Computed values

Task: estimate the DFT-r2SCAN result for orthorhombic Ni6Be5B [Cmmm, No. 65].
Answer: E_above_hull 35 meV/atom, atomisation energy per atom 4.82 eV atom⁻¹, density of states at the Fermi level 0.38 per eV per atom, Sommerfeld parameter γ from the bare DOS at E_F 10.8 mJ/(mol K²) and ρ 6.64 g/cm^3

Task: estimate the r2SCAN+rVV10 result for triclinic TlNp2Br8 [P-1, No. 2].
Answer: E_above_hull 24 meV/atom, atomisation energy per atom 3.80 eV atom⁻¹, density of states at the Fermi level 0.40 per eV per atom, Sommerfeld parameter γ from the bare DOS at E_F 10.2 mJ/(mol K²), ρ 6.66 g/cm^3 and heat of formation with spin-orbit effects included -1.573 eV atom⁻¹